Calculations on tau-boride Zr2Co21B6 with GGA-PBE yield a total magnetic moment per formula unit of 19.98 μB.
Calculations on V6AlP in Pm-3 with GGA-PBE yield a net magnetic moment of 0.00 μB per formula unit.